Calculated properties

r2SCAN gives Ho<sub>2</sub>(C<sub>2</sub>O<sub>4</sub>)(HPO<sub>3</sub>)<sub>2</sub>·4H<sub>2</sub>O (P-1) (remark: 4f levels left out) an energy above hull of 113 meV/atom and a density of 3.52 g/cm³.